Simulation summary

crystal & space group & method & remark & result \\
\hline
orthorhombic RuCu2AlSi & Cmcm, no. 63 & r2SCAN & - & volume of the unit cell (20 atoms) 244.0 Å³; volume per atom 12.20 Å³ \\
trigonal RbAg3Se2 & P-3m1, no. 164 & HSEsol & - & volume of the unit cell 186.5 Å³; number of formula units Z 1 \\
monoclinic Zr5VN6 & C2/m, no. 12 & MACE-MPA-0 (machine-learned potential) & - & volume of the unit cell (Z = 2) 283.1 Å³ \\
Cr3Si-type Mo3Al & - & PBEsol & - & volume of the unit cell 119.0 Å³; number of formula units Z 2 \\
cubic Tb4Rh7Sb6 & Im-3m, no. 229 & r²SCAN+rVV10 & - & volume of the unit cell 661.6 Å³; number of formula units Z 2 \\
monoclinic CdTa2O6 (cadmium metatantalate) & C2/m, no. 12 & SevenNet-l3i5 (machine-learned potential) & - & volume of the unit cell (Z = 2) 249.2 Å³ \\
EuF2 & Fm-3m & r²SCANh & - & volume of the unit cell 196.4 Å³; number of formula units Z 4 \\
monoclinic Sm2OS2 & P21/c, no. 14 & PET-OMat-S+D3(BJ) (machine-learned potential) & - & volume of the unit cell 404.1 Å³; number of atoms in the cell 20 \\
tetragonal CePtIn3 & I4mm, no. 107 & PBEsol & - & volume of the unit cell 234.6 Å³; number of atoms in the cell 10 \\
triclinic Rb2InBiBr5Cl & P1, no. 1 & PBEsol & - & volume of the unit cell 379.6 Å³; number of atoms in the cell 10 \\
monoclinic SnSi2GeS8 & P2, no. 3 & MACE-MPA-0 (machine-learned potential) & doubtful: it relaxed to a cell whose proportions differ from the given one's by over 8% & volume of the unit cell 444.5 Å³; number of formula units Z 1 \\
rhombohedral As4Se3 (tetraarsenic triselenide) & R-3m, no. 166 & r²SCAN+D3(BJ) & - & volume of the unit cell (hexagonal axes) 479.5 Å³; number of atoms in the cell 21 \\
rhombohedral Ca3Al2S6 & R3, no. 146 & PET-OMAD-S (machine-learned potential) & - & volume of the unit cell (hexagonal axes) 801.2 Å³; number of formula units Z 3 \\
monoclinic Y6ON5 & C2/m, no. 12 & r2SCAN & - & volume of the unit cell (24 atoms) 347.5 Å³ \\
orthorhombic Ti2VWSi8 & C222, no. 21 & PBE & - & volume of the unit cell (24 atoms) 328.7 Å³ \\
tetragonal MgFe2B2 & I4/mmm, no. 139 & r2SCAN & - & volume of the unit cell 99.98 Å³; number of formula units Z 2; volume per atom 9.998 Å³ \\